1. amorphous As6Se94: r2SCAN+rVV10 (remark: a learned potential made the glass) mass density 4.21 g/cm^3
2. Cd2OSe (space group I-42d): DFT-r2SCAN ρ 6.16 g/cm^3, E_compound − E_competing phases 84 meV atom⁻¹, cohesive energy per atom 2.80 eV per atom
3. TaVMo2Mn2Ge2 (space group P-4m2, #115), (1,1) superlattice: DFT-PBEsol ρ 10.21 g/cm^3, ⟨dNN⟩ 2.601 angstrom, unit-cell parameter a 4.272 angstrom, unit-cell parameter c 6.055 angstrom, avg. distance from V to its 8 NNs 2.590 angstrom, avg. distance from Ta to its 8 NNs 2.646 angstrom
4. La3Ni4Ge4 (space group Immm): DFT-r2SCAN ρ 7.36 g/cm^3, E_compound − E_competing phases -3 meV atom⁻¹, cohesive energy per atom 4.91 eV per atom, DOS at the Fermi level 0.76 per eV per atom
5. non-crystalline Sn25.9Mg11.1O63: r2SCAN+rVV10 (remark: a learned potential made the glass) mass density 5.840 g/cm^3, Young's modulus E 131.439 GPa, average cation coordination number 5.659, average bond distance 2.063 angstrom, formation energy -2.022 eV per atom
6. non-crystalline germanium-antimony-sulfur (35 at.% Ge, 25 at.% Sb and 40 at.% S): r2SCAN+rVV10 (remark: a learned potential made the glass) mass density 4.32 g/cm^3
7. amorphous Ga29As21Ge11Se39: r2SCAN+rVV10 (remark: a learned potential made the glass) mass density 4.866 g/cm^3, Young's modulus E 43.129 GPa, average coordination number 3.293, average bond distance 2.464 angstrom, formation energy -0.341 eV per atom
8. BaScBSe4 (space group P21/m, #11): DFT-r2SCAN ρ 4.97 g/cm^3